DFT results

Calculations on Mn2Ti2SrO9 [Pmmn, no. 59] with PBE+U yield a volume of the conventional unit cell of 336.3 Å³ and a number of atoms in the cell of 28.